According to SevenNet-0 (machine-learned potential), orthorhombic Mg2SeSO8 in #38 has a conventional cell volume (24 atoms) of 291.4 Å³. At the r²SCAN+rVV10 level, tetragonal AgGa3P2Te2 in #115 shows a conventional cell volume (8 atoms) of 197.7 Å³. According to PBE, Sr2RhO4 in I4/mmm has a conventional cell volume (14 atoms) of 196.5 Å³. According to r2SCAN, cubic Ti4FeNi in #216 has a conventional cell volume of 1443 Å³ and a number of formula units Z of 16. At the LDA level, TaSiP in P4/nmm shows a conventional cell volume (6 atoms) of 87.49 Å³. At the PBEsol level, rhombohedral Ga5P2AsSb2 in #160 shows a conventional cell volume (hexagonal axes) of 1435 Å³ and a number of atoms in the cell of 60. At the r²SCAN+rVV10 level, HfMoTc in Cmcm shows a conventional cell volume (12 atoms) of 198.7 Å³. At the r2SCAN level, orthorhombic Ni5B3 in #63 shows a conventional cell volume of 273.3 Å³ and a number of formula units Z of 4.